BiCo3C9O9 (P63mc) by r2SCAN+rVV10 => net magnetic moment 0.00 μB/formula unit
SnGe2O5 (P-1) by r2SCAN+rVV10 => net magnetic moment 0.00 μB/formula unit
YHgIn (P63mc) by DFT-r2SCAN => net magnetic moment 0.00 μB/formula unit
Nb2TiVO8 (C2/m) by WC (remark: another spin order may be lower) => net magnetic moment 2.48 μB/formula unit